Calculated properties

PtPd4IrFe6 (space group P4/mmm) was studied in r²SCAN, where its ρ equals 11.55 g/cm^3, its energy relative to competing phases equals 49 meV/atom, its E_coh per atom equals 4.90 eV/atom and its DOS at EF equals 0.71 per eV per atom. Within r²SCAN, TaIrBa2O6 (space group Fm-3m) is found to have an averaged Ba self-IFC of 118 N/m, an averaged Ir self-IFC of 491 N/m, an averaged Ta self-IFC of 485 N/m and an averaged O self-IFC of 207 N/m. C18H14N2O4 (space group P-1) was studied in r²SCAN+rVV10, where its Bader partial charge averaged over C sites equals 0.30 e, its Bader partial charge averaged over H sites equals 0.16 e, its Bader partial charge averaged over O sites equals -1.25 e and its Bader partial charge averaged over N sites equals -1.34 e. C17H12ClNO (space group P-1) was studied in r²SCAN+rVV10, where its energy above the ground-state hull equals 216 meV/atom, its E_coh per atom equals 5.33 eV/atom and its ρ equals 1.45 g/cm^3.